Simulation summary

Th$_2$O$_3$Te (P4/nmm) | r²SCAN | total magnetic moment per formula unit: 0.00 μB
MnZnF$_4$ (Pnc2) | r2SCAN+rVV10 (remark: not the ground state) | total magnetic moment: 5.00 μB per formula unit
Pt$_2$TiO$_6$ (Pbcn) | r2SCAN+U | magnetic moment: 0.00 μB per formula unit
Ta$_3$CrC$_4$ (Pm$\bar{3}$m) | r²SCAN (remark: the magnetic order is undecided) | magnetic moment: 2.30 μB per formula unit